Simulation summary

compound & symmetry & case & functional & remark & result & experiment \\
\hline
orthorhombic H$_4$LiN$_2$Rb & Pnma & - & r2SCAN+rVV10 & - & hull distance 0.0 meV/atom; energy of cohesion 3.21 eV/atom; crystal density 2.52 g cm⁻³ & - \\
Ti6ON5 & C2/m & (131) surface & r²SCAN & - & surface formation energy 1.46 J m⁻² & - \\
Gd$_5$Y$_3$O$_{12}$ & I2$_1$2$_1$2$_1$ & - & r²SCAN & - & cell volume per atom 15.4 Å3/atom & - \\
cristobalite-like GeSe2 & I-42d & interstitial H & HSE06 & - & charge-state transition level (−1/+1) referenced to the VBM 1.59 eV; charge-state transition level (−1/+1) under the CBM 0.88 eV & - \\
Zn$_2$AlCr$_3$S$_8$ & R-3m & - & r2SCAN and HSE06 & - & wavenumber of the most intense infrared band 327 cm⁻¹; maximum IR mode intensity 1826 km/mol; total IR intensity 4736 km/mol; highest LO frequency of the IR-active modes 420 cm⁻¹ & - \\
Ti$_2$Pt & - & (100)-cut slab, thickness of about 8 Å, with substitution of the outermost Pt by Cu & HISS & - & DOS within ~0.2 eV of E$_F$ 0.721 states/eV per atom & - \\
MnP$_4$O$_{12}$ & C2/c & - & r2SCAN+U & - & electron DOS mass m$_{de}$ 4.8 mₑ; effective density of states in the conduction band at 300 K 2.6e+20 cm^-3; gap to the next-higher conduction band in the same spin channel 0.40 eV; hole effective mass 7.5 mₑ; valence-band density-of-states effective mass 13 mₑ; N$_V$ (300 K) 1.2e+21 cm^-3 & - \\
BiInS$_2$ & R-3m & - & r2SCAN + spin-orbit coupling & The undoped crystal's own electrons and holes change the coefficient by 10 μV/K or more up to 10²¹ per cm³ at 300 K, up to 10²¹ at 600 K and up to 10²¹ at 900 K, and the second set's often at heavier doping and lower temperature too. Those values, of which some even have their sign reversed, hang on the overlap, and on giving electrons and holes the same relaxation time. r2SCAN can close a real gap. HSE06 gives these bands no gap & intrinsic Seebeck coefficient at 300 K with DOS scattering 0 μV/K; intrinsic Seebeck coefficient at 900 K with DOS scattering 1 μV/K & - \\
NdMnO3 & Pnma & at 600 K & r2SCAN+U & - & phonon frequency below which 50% of the heat is carried for a grain size of 100 nm 75 cm⁻¹; phonon frequency below which 90% of the heat is carried for a grain size of 100 nm 418 cm⁻¹ & - \\
dhcp palladium & - & - & r²SCAN & doubtful & DOS within ~0.2 eV of E$_F$ 2.108 states/eV per atom & - \\
BaP$_4$Te$_2$ & Pnma & germanium replacing phosphorus (GeP), 4c site (0.38, 0.25, 0.12), most favorable growth conditions for this defect & r2SCAN+rVV10 with HSE06 band edges & - & ΔE$_f$(q = +1) with the Fermi energy at the VBM 0.74 eV; ΔE$_f$(q = 0) with the Fermi energy at the VBM 0.97 eV; ΔE$_f$(q = -1) with the Fermi energy at the VBM 1.30 eV & - \\
Ba3MgRh2O9 & P63/mmc & at 300 K & r²SCAN & - & phonon thermal conductivity along the a axis 3.7 W/m·K; κ$_{ph}$ ∥ b 3.7 W/m·K; c-axis lattice thermal conductivity 3.8 W/m·K & - \\
LaPdGaGe2 & I-4m2 & - & r²SCAN & - & Ge 4p contribution to N(E$_F$) in states per eV per Ge atom 0.17 & - \\
ordered Ba$_{1.5}$Ca$_{0.5}$Ge & Ibam & - & r2SCAN + spin-orbit coupling & The undoped crystal's own electrons and holes change the coefficient by 10 μV/K or more up to 10¹⁸ per cm³ at 300 K, up to 10¹⁹ at 600 K and up to 10²⁰ at 900 K, and the second set's often at heavier doping and lower temperature too. Those values, of which some even have their sign reversed, hang on the gap, and on giving electrons and holes the same relaxation time. r2SCAN usually makes a gap too narrow. HSE06 gives these bands a gap of 0.33 eV & intrinsic S$_{cc}$(300 K) -124 μV/K; intrinsic S$_{cc}$(600 K) -96 μV/K; intrinsic S$_{cc}$(900 K) -78 μV/K & - \\
W$_5$Co & Cmmm & - & PBEsol & - & cell volume per atom 14.9 Å3/atom & - \\
dicobalt nitride & Pbcn & - & r²SCAN & - & Co 3d contribution to N(E$_F$) in states per eV per Co atom 0.99; N 2p contribution to N(E$_F$) in states per eV per N atom 0.18 & - \\
cubic Nb$_3$Pt(100) deposited on orthorhombic HfSi$_2$(010) & - & - & r2SCAN+rVV10 & - & ideal work of separation 4.92 J m⁻²; closest atomic contact across the interface 2.49 angstrom; ΔΦ (film relative to the substrate) -0.694 eV & - \\
K$_2$Bi$_8$Se$_{13}$ & C2/m & - & r2SCAN+rVV10 & - & computed lowest direct bandgap 1.23 eV; computed energy gap including spin-orbit interaction 0.53 eV & K2Bi8Se13 (β, P21/m): optical gap = 0.54 eV (approximate value, optical), band gap = 0.59 eV (298 K) \\
interface between Ag(111) and HfO$_2$(110) (polar orthorhombic hafnia type) & - & - & r2SCAN+rVV10 & this method failed a lab check: a work of adhesion's change between two substrates & ideal work of separation 1.04 J m⁻²; W$_{adh}$ (upper limit 2 × metal surface energy) 1.04 J m⁻²; contact angle (CA) 99.2 degrees & - \\
MgY$_3$N & Pm-3m & - & MACE-MPA-0 (machine-learned potential) & - & cell volume per atom 23.2 Å3/atom & - \\
Pd$_3$As$_2$P$_4$ & Pbca & - & r²SCAN & - & ΔH$_f$ -0.36 eV/atom & - \\
KLaPo$_2$ & R-3m & - & r2SCAN+rVV10 & - & hull distance 0.0 meV/atom; energy of cohesion 3.99 eV/atom; crystal density 6.08 g cm⁻³; formation energy E$_f$ calculated with spin–orbit coupling (SOC) -1.387 eV/atom & - \\
Mg$_2$CdO$_3$ & P-3m1 & - & HSE06 & - & computed E$_g$ 3.68 eV & - \\
HgZn$_3$(CO$_3$)$_4$ & R32 & - & r²SCAN & - & ΔH$_f$ -1.42 eV/atom & - \\